Calculated properties

Within r2SCAN+rVV10, BaSiN$_2$ in Cmce is found to have a magnetic moment per formula unit of 0.00 μB.
Fe3Co4Ge2 in P-3m1 was studied in LDA, where its magnetic moment equals 11.92 μB per formula unit.